{"formula": "CaRhIn", "sg": "No. 62", "xc": "r²SCAN", "unit-cell volume (12 atoms) [Å³]": 261.5}
{"formula": "Na3OsBr8", "sg": "No. 21", "xc": "r²SCAN+rVV10", "unit-cell volume (24 atoms) [Å³]": 712.6}
{"formula": "chalcopyrite NaPN2", "xc": "r²SCAN+rVV10", "unit-cell volume [Å³]": 170.4, "number of formula units Z": 4}
{"formula": "TaAs (tantalum arsenide)", "sg": "No. 109", "xc": "r²SCAN", "unit-cell volume (Z = 4) [Å³]": 139.2, "volume per atom [Å³]": 17.40}
{"formula": "cubic lead hafnate", "sg": "No. 221", "xc": "GGA-PBEsol", "unit-cell volume (5 atoms) [Å³]": 69.90}
{"formula": "Y2Si3", "sg": "Imm2", "xc": "r²SCAN-L", "unit-cell volume (10 atoms) [Å³]": 212.9}
{"formula": "K2TiWO6", "sg": "Amm2", "xc": "GGA-PBEsol", "unit-cell volume (Z = 2) [Å³]": 246.1}
{"formula": "Mo3In", "sg": "No. 123", "xc": "GGA-PBEsol", "unit-cell volume [Å³]": 66.59, "number of formula units Z": 1}
{"formula": "InP", "sg": "P4/nmm", "xc": "DFT-LDA", "unit-cell volume (Z = 2) [Å³]": 84.10}
{"formula": "YPd7Si2", "sg": "No. 139", "xc": "GGA-PBEsol", "unit-cell volume [Å³]": 314.3, "number of atoms in the cell": 20}
{"formula": "NaInO2", "sg": "I-42d", "xc": "r²SCAN+D3(BJ)", "remark": "doubtful: it relaxed to a cell whose proportions differ from the given one's by over 8%", "unit-cell volume [Å³]": 237.0, "number of atoms in the cell": 16}
{"formula": "Ba5Bi3O", "sg": "No. 69", "xc": "r²SCAN", "unit-cell volume [Å³]": 2832, "number of atoms in the cell": 72}
{"formula": "Mg2BeCd2HgS6", "sg": "No. 6", "xc": "PET-OMat-S (machine-learned potential)", "unit-cell volume [Å³]": 275.8, "number of formula units Z": 1, "volume per atom [Å³]": 22.98}
{"formula": "Y2Ge5", "sg": "No. 59", "xc": "r²SCAN", "unit-cell volume (14 atoms) [Å³]": 294.3}
{"formula": "La3GdO4Cl4", "sg": "Pmm2", "xc": "PBE+U", "unit-cell volume (12 atoms) [Å³]": 232.4, "volume per atom [Å³]": 19.37}
{"formula": "CaNi9Rh3Ge2As5", "sg": "No. 6", "xc": "r²SCAN", "unit-cell volume (20 atoms) [Å³]": 278.6}